Simulation summary

V2FeRh3 (Cmmm, No. 65) by r2SCAN -> mean atoms-in-molecules (AIM) charge on V 1.15 e, mean atoms-in-molecules (AIM) charge on Fe 0.36 e, mean atoms-in-molecules (AIM) charge on Rh -0.88 e